{"formula": "AgCNS", "sg": "R3m, No. 160", "xc": "DFT-r2SCAN", "formation enthalpy [eV atom⁻¹]": 0.19, "experiment": "AgCNS (thiocyanate, C2/c): formation enthalpy 21 kcal/mol (298 K)"}
{"formula": "AsTe", "sg": "Fm-3m, No. 225", "xc": "r²SCAN+rVV10", "formation enthalpy [eV atom⁻¹]": 0.12}
{"formula": "lanthanum monotelluride", "sg": "P63/mmc, No. 194", "xc": "r²SCAN+rVV10", "plasma frequency [eV]": 3.19, "Fermi-surface rms average of vF [×10⁵ m/s]": 4.63, "ρ·λ [×10⁻¹⁶ Ω m²]": 23.9, "minimum plasma frequency [eV]": 2.60, "maximum plasma frequency [eV]": 4.13, "best-axis ρλ [×10⁻¹⁶ Ω m²]": 14.2}
{"formula": "Ba2SbO5", "sg": "Pnma, No. 62", "xc": "DFT-r2SCAN", "formation enthalpy [eV atom⁻¹]": -2.25}
{"formula": "ZrSnO3", "sg": "R-3", "case": "holes", "xc": "r²SCAN + spin-orbit coupling", "Seebeck coefficient at 900 K and a carrier concentration of 1e+18 cm⁻³ [μV/K]": 575, "Seebeck coefficient at 900 K and a carrier concentration of 1e+19 cm⁻³ [μV/K]": 378, "Seebeck coefficient at 900 K and a carrier concentration of 1e+20 cm⁻³ [μV/K]": 191, "Seebeck coefficient at 900 K and a carrier concentration of 1e+21 cm⁻³ [μV/K]": 57}
{"formula": "sodium hexafluoroantimonate", "sg": "Fm-3m, No. 225", "case": "(110) facet, outermost layer 2 F, subsurface NaSbF2, from the bulk band edges", "xc": "DFT-r2SCAN", "surface electron affinity χ [eV]": 4.27}
{"formula": "VPdPt", "sg": "Cmcm, No. 63", "xc": "DFT-r2SCAN", "asymptotic Curie temperature [K]": -573}
{"formula": "Cs2TcFCl5", "sg": "I4mm, No. 107", "xc": "DFT-r2SCAN", "DOS within ~0.2 eV of EF [states/eV per atom]": 1.611}
{"formula": "Sc5Ti3N8", "sg": "R-3m, No. 166", "xc": "r²SCAN+DMFT at 600 K with no U on the anions", "DMFT optical conductivity integrated up to 0.5 eV, normalized to the band-structure value [%]": 99, "DMFT luminous transmittance of a 10 nm thick film [%]": 75.2, "solar absorptance αs of the smooth metallic surface (DMFT) [%]": 50, "optical absorption coefficient α at λ = 633 nm (DMFT) [per μm]": 13.9, "R(633 nm) from DMFT [%]": 10, "paramagnetic gap from the DMFT optics calculation [eV]": 0.0}
{"formula": "Cs3Li2ScBr8", "sg": "P-3m1, No. 164", "xc": "r²SCAN+rVV10", "ΔE_hull [meV/atom]": 75, "cohesive energy [eV atom⁻¹]": 3.46, "volumetric mass density [g/cm3]": 3.74}
{"formula": "BaPd2Bi2", "sg": "I4/mmm, No. 139", "xc": "r²SCAN+rVV10", "density of states at the Fermi energy including spin-orbit interaction [per eV per atom]": 0.41}
{"formula": "Hf2IrSi2", "sg": "C2/m, No. 12", "case": "at 8 GPa", "xc": "DFT-PBEsol", "DOS within ~0.2 eV of EF [states/eV per atom]": 0.458}
{"formula": "CdSbS2Cl", "sg": "Pnma, No. 62", "case": "F incorporated on the S sublattice (FS), site 4c at 0.05 0.25 0.61, in the growth that favours it most", "xc": "r²SCAN with HSE06 band edges", "remark": "further charges may be stable", "defect formation energy at the valence band maximum (q = +1) [eV]": -0.84, "defect formation energy at the valence band maximum (q = -1) [eV]": 2.98}
{"formula": "GaAl3As3Sb", "sg": "P3m1, No. 156", "case": "+2.4% biaxial strain in the (0001) plane", "xc": "GFN1-xTB (tight binding)", "remark": "without LO-TO splitting", "highest phonon wavenumber at q = 0 (without LO–TO splitting) [cm-1]": 377}
{"formula": "CrCo2Ni6", "sg": "Fmmm, No. 69", "xc": "DFT-r2SCAN", "volume per atom [Å³/atom]": 10.8}
{"formula": "CsRbK2S2", "sg": "P4mm", "xc": "DFT-PBEsol", "direction-averaged hole mass mh (harmonic mean) [m₀]": 1.615, "Hill shear modulus [GPa]": 6.88, "E_VRH [GPa]": 18.35, "elastic stiffness coefficient c11 [GPa]": 31.01, "elastic stiffness coefficient c12 [GPa]": 6.10}
{"formula": "Cs2IrOCl5", "sg": "Cmcm, No. 63", "xc": "r²SCAN+rVV10", "ΔE to next VB (same spin) [eV]": 0.00}
{"formula": "ScZrPdPt", "sg": "F-43m, No. 216", "xc": "DFT-r2SCAN", "N(EF) [per eV per atom]": 0.81}
{"formula": "Im-3m Cr(111) on P-3m1 MgO2H2(0001)", "xc": "r²SCAN+rVV10", "remark": "this method failed a lab check: work of separation", "work of separation [J m-2]": 1.20}
{"formula": "Pr2Ru3Ge5", "sg": "Ibam, No. 72", "xc": "DFT-r2SCAN", "avg. Im ε_inter for λ from 800 to 2500 nm": 29}
{"formula": "AgHf4S8", "sg": "R-3m, No. 166", "xc": "DFT-r2SCAN", "bare Drude plasma energy [eV]": 2.26, "smallest principal value of unscreened ħω_p [eV]": 0.77, "lowest plasmon energy ħω_pl [eV]": 1.01, "width of the transparent region above the plasmon frequency [eV]": 1.24, "solar absorptance αs (opaque) [%]": 73, "visible light transmittance of a 10 nm film [%]": 70}
{"formula": "Ag5CuSn2", "sg": "Fmm2, No. 42", "case": "neutral missing Ag atom (VAg) (site 2 of 5), 32-atom cell", "xc": "OFR2", "DOS within ~0.4 eV of EF [states/eV per atom]": 0.292}
{"formula": "RbSmSe2(10-11) (R-3m) grown on InGaP2(112) (P-4m2) [zincblende (110)]", "xc": "r²SCAN+rVV10", "work of separation [J m-2]": 0.54, "closest atomic contact across the interface [angstrom]": 2.49, "interface dipole potential step ΔV [eV]": -1.48}
{"formula": "Ra2YCu2CoO7", "sg": "Pmmm, No. 47", "xc": "r²SCAN+U shifted to the HSE06 gap", "computed excess of the optical onset over the energy gap [eV]": 0.59, "direct absorption onset at α = 10 μm⁻¹ [eV]": 2.45, "absorption coefficient at 589 nm from direct transitions [per μm]": 0.086, "ideal solar cell efficiency η (thickness L = 0.5 μm, direct absorption) [%]": 12.8}
{"formula": "rubidium stannate", "sg": "Cmcm, No. 63", "xc": "DFT-HSE06", "volume per atom [Å³/atom]": 19.3}
{"formula": "Ba3MoO6", "sg": "P21/c, No. 14", "xc": "DFT-r2SCAN", "volume per atom [Å³/atom]": 16.9}
{"formula": "triclinic magnesium pyroborate", "case": "native B interstitial (B_{i})", "xc": "r²SCAN with HSE06 band edges", "remark": "further charges may be stable", "(+1/+3) CTL below the CBM [eV]": 3.94, "(-1/+1) CTL below the CBM [eV]": 2.64, "(-3/-1) CTL below the CBM [eV]": 0.90}
{"formula": "TiGaSi", "sg": "Cmcm, No. 63", "xc": "HISS", "lowest Γ-point phonon frequency excluding acoustic modes (imaginary reported as negative) [cm-1]": 111.2}
{"formula": "MgGa4Al3", "sg": "Pmma, No. 51", "xc": "DFT-r2SCAN", "4s-projected local density of states at the Fermi level per eV per gallium atom": 0.12, "4p-projected local density of states at the Fermi level per eV per gallium atom": 0.26, "3p-projected local density of states at the Fermi level per eV per aluminum atom": 0.22}
{"formula": "Hf2Ti2C", "sg": "P-3m1, No. 164", "xc": "MGGAC", "DOS within ~0.2 eV of EF [states/eV per atom]": 0.574}
{"formula": "chalcopyrite silver gallium sulfide", "sg": "I-42d, No. 122", "xc": "DFT-r2SCAN", "binding energy Eb of the Frohlich hole polaron [meV]": 33, "binding energy Eb of the Frohlich electron polaron [meV]": 15}
{"formula": "barium zincate", "sg": "P3121, No. 152", "case": "+2% uniaxial strain along [0001], other dimensions held", "xc": "DFT-r2SCAN", "direction-averaged hole mass mh (harmonic mean) [m₀]": 1.895, "strain-induced change in total energy [meV/atom]": 2.488, "uniaxial tensile stress (negative in compression) [GPa]": 2.584}